- Sr3In(BO3)3 (R-3), (31-42) facet, outermost layer SrO (out of Sr3B3O5), subsurface O, O, Sr2B3O4 (out of Sr3B3O5) and 2 O, from the bulk band edges: r²SCAN surface ionization energy 5.95 eV
- AgCr2BiBr8 (I422): HSE06 (remark: not the ground state) mass density 5.178 g/cm³, average nearest-neighbor distance 2.621 Å, cell length a 7.118 Å, length of lattice vector c 13.42 Å, mean first-shell distance at the Br site 2.533 Å
- Cs2TeF6 (P-3m1): r²SCAN CBM effective mass 2.40 m₀
- TlCr3S5 (C2/m): HSE06 theoretical VBM–CBM gap 1.63 eV
- amorphous Si23.6Al5.5Ti5.1O65.8: r²SCAN with HSE06's shift (remark: a learned potential made the glass) theoretical Tauc gap 4.872 eV, index of refraction at 633 nm 1.577
- LBO (LiB3O5) (Pna21): r²SCAN peak center of the strongest Raman line 764 cm-1, percentage of the total Raman spectral area in the strongest line 14, Raman efficiency dS/dΩ of the most intense line 7.9 ×10⁻⁹ per cm per sr, total Raman scattering efficiency S 58 ×10⁻⁹ per cm per sr, average electronic dielectric constant 2.56
- La2PdSn6 (Amm2): r²SCAN second-order elastic constant C44 38.7 GPa, second-order elastic constant C55 35.3 GPa, second-order elastic constant C66 47.1 GPa
- hexagonal FeGe, (0001) facet, outermost layer half a layer of Ge, subsurface Fe3Ge: r²SCAN half the trace of the surface stress tensor (tensile positive) 2.2 N/m
- CsVF4 (P2/c): r²SCAN+U and HSE06 highest polar longitudinal optical phonon frequency 662 cm-1
- Sn (100)/CdCN2 (01-12) junction: r²SCAN+rVV10 closest atomic contact across the interface 2.75 Å, interfacial dipole shift -0.01 eV
- La2NiCu (Amm2): r²SCAN per-atom electron population of the occupied La(5d) states 2.4, centroid of the occupied La 5d PDOS (EF = 0) -1.79 eV, per-atom electron population of the occupied La(4f) states 0.2, centroid of the occupied La 4f PDOS (EF = 0) -1.55 eV, per-atom electron population of the occupied Ni(3d) states 8.9, centroid of the occupied Ni 3d PDOS (EF = 0) -1.69 eV
- Ga2AlSb3 (I-4m2): r²SCAN+rVV10 and r²SCAN second-order elastic constant C11 108 GPa, second-order elastic constant C12 21.3 GPa, second-order elastic constant C13 40.7 GPa, second-order elastic constant C33 88.2 GPa, second-order elastic constant C44 42.8 GPa, second-order elastic constant C66 23.7 GPa
- BaN2 (C2/c), on the lattice of RaN2: HSEsol softest optical mode frequency at q = 0 (negative if unstable) 65.59 cm-1
- SnS2 (R-3m): r²SCAN with spin–orbit coupling intrinsic carrier concentration at 900 K 1.3e+16 cm⁻³
- MnTa4S10 (R3m): r²SCAN+rVV10 modulus of the Mn atomic spin moment with SO coupling 2.97 μ_B, total spin magnetic moment with spin-orbit coupling 0.82 μB per formula unit
- Ir5Ni (P4/mmm): HSE06 softest optical mode frequency at q = 0 (negative if unstable) 83.61 cm-1
- CuIn2 (Fddd): r²SCAN plasma energy ħω_p 7.11 eV, Fermi velocity vF (rms) 11.1 ×10⁵ m/s, λ × ρ0 11.5 ×10⁻¹⁶ Ω m², lowest Drude plasma frequency 6.66 eV, ħω_p (max) 7.55 eV, best-axis ρλ 10.5 ×10⁻¹⁶ Ω m²
- Pd4S (P-421c), (101) facet, outermost layer Pd, subsurface 2 S: r²SCAN E_vac − EF 5.10 eV
- K3FeF6 (Fm-3m): r²SCAN+U AFM–PM transition temperature TN 0.83 K, mean-field estimate of the ordering temperature 1.1 K, asymptotic Curie temperature -1.6 K, magnon energy bandwidth 0.14 meV
- Ni2As2O7 (P1): r²SCAN+U second-order elastic constant C11 180 GPa, second-order elastic constant C12 74.2 GPa, second-order elastic constant C13 95.2 GPa, second-order elastic constant C22 198 GPa, second-order elastic constant C23 77.3 GPa, second-order elastic constant C33 231 GPa
- BaCaAs2 (P-6m2), at 300 K: r²SCAN+rVV10 50% thermal conductivity accumulation frequency at 100 nm grain size 61 cm-1, 90% thermal conductivity accumulation frequency at 100 nm grain size 102 cm-1
- HfAl3 (Pm-3m), at 12 GPa: GGA-PBEsol theoretical VBM–CBM gap 0.00 eV; vs observed: HfAl3 (I4/mmm) at ambient pressure: band gap 0 eV (metallic, no gap)
- Ca4Sb2O (001) on top of SnO2 (110): r²SCAN+rVV10 with HSE06 band edges hole barrier from Ca4Sb2O into SnO2 3.73 eV, electron barrier from SnO2 into Ca4Sb2O 2.24 eV
- full-Heusler MnPd2Sn: GGA-PBEsol bulk modulus B0 153 GPa